Computed values

Crystal  Symmetry  Theory  Remark  Result
Fe3Ni4  I4/mmm  r²SCAN  -  cell volume V 156.7 Å³; number of atoms in the cell 14; volume per atom 11.19 Å³
Si2CO6  C2, monoclinic  PET-OMat-S (machine-learned potential)  -  cell volume V (18 atoms) 192.2 Å³
Ca3Zr2O7  Cmcm, orthorhombic  r2SCAN+rVV10  -  cell volume V (Z = 4) 649.9 Å³
Mn3Cu3Sn2  Amm2, orthorhombic  MACE-MPA-0 (machine-learned potential)  -  cell volume V 238.4 Å³; number of formula units Z 2; volume per atom 14.90 Å³
Ni3GaC  Pm-3m, cubic  r2SCAN+rVV10  -  cell volume V 52.12 Å³; number of atoms in the cell 5
Ga2Al3SbAs4  I-4m2, tetragonal  GFN1-xTB (tight binding)  -  cell volume V 467.4 Å³; number of formula units Z 2
NaPtIrO4  Imma, orthorhombic  r²SCAN  -  cell volume V 354.2 Å³; number of formula units Z 4; volume per atom 12.65 Å³
Zn2Hg2Se3Te  Pm  LDA  -  cell volume V 212.1 Å³; number of atoms in the cell 8
InSr2VO6  P4/mmm, tetragonal  GGA-PBEsol  -  cell volume V 128.2 Å³; number of atoms in the cell 10
GeIn2Te4  R3m  LDA  -  cell volume V (hexagonal axes) 597.9 Å³; number of atoms in the cell 21
VCu  Pbcm, orthorhombic  r²SCAN  -  cell volume V (Z = 36) 905.8 Å³; volume per atom 12.58 Å³
TaVP2O10  P4mm, tetragonal  HSE  -  cell volume V (Z = 1) 165.1 Å³; volume per atom 11.79 Å³
CaGeF6  Fm-3m, cubic  PET-MAD-S 1.6+D3(BJ) (machine-learned potential)  -  cell volume V (32 atoms) 525.6 Å³; volume per atom 16.43 Å³
TiO2  P3_221, trigonal  GFN1-xTB (tight binding)  -  cell volume V 153.2 Å³; number of atoms in the cell 9; volume per atom 17.02 Å³
InAuO  Cmme  GGA-PBEsol  -  cell volume V (Z = 4) 232.3 Å³
KBaBi  Pnma, orthorhombic  r2SCAN+rVV10  -  cell volume V (Z = 4) 505.3 Å³
Ni5Cu4Be4Ge  P4/mmm, tetragonal  r²SCAN  -  cell volume V (14 atoms) 142.0 Å³; volume per atom 10.14 Å³
YZr2Nb4Ge2Si2  Immm  r²SCAN  -  cell volume V 418.7 Å³; number of atoms in the cell 22; volume per atom 19.03 Å³
GdPd3  Pm-3m, cubic  r2SCANh  -  cell volume V (4 atoms) 69.44 Å³
Pt4CuGa  C2/m  PET-MAD-S 1.6 (machine-learned potential)  -  cell volume V 173.3 Å³; number of formula units Z 2
MgSb2F8  C2/m, monoclinic  optB86b-vdW  -  cell volume V (22 atoms) 310.6 Å³
Te  P3_121, trigonal  LDA  doubtful: it relaxed to a cell whose proportions differ from the given one's by over 8%  cell volume V 92.90 Å³; number of atoms in the cell 3; volume per atom 30.97 Å³
Co7Cu  Fm-3m, cubic  EAM (force field)  -  cell volume V 359.4 Å³; number of atoms in the cell 32
Ba2YbNbO6  Fm-3m, cubic  r²SCAN  -  cell volume V (40 atoms) 592.8 Å³
Ra3In2UO9  P-3m1  r²SCAN  -  cell volume V (Z = 1) 239.2 Å³
ZrV2S  Cmcm, orthorhombic  HSE  -  cell volume V 232.1 Å³; number of formula units Z 4
Nb6MnMg  Pm-3, cubic  PET-OMat-S (machine-learned potential)  -  cell volume V 140.3 Å³; number of atoms in the cell 8
ZnCd4S5  I-4, tetragonal  GGA-PBEsol  -  cell volume V (20 atoms) 471.3 Å³
Pb5ZnSTe5  P3m1, trigonal  r2SCAN+SOC  -  cell volume V (Z = 1) 489.3 Å³; volume per atom 40.78 Å³
zinc-blende MgO  -  r²SCAN  -  cell volume V 94.66 Å³; number of formula units Z 4
Nb4MoCo3  P4/mmm, tetragonal  GGA-PBEsol  -  cell volume V 115.0 Å³; number of formula units Z 1
Sn4P7N  R3, rhombohedral  GGA-PBEsol  -  cell volume V (hexagonal axes, 36 atoms) 705.6 Å³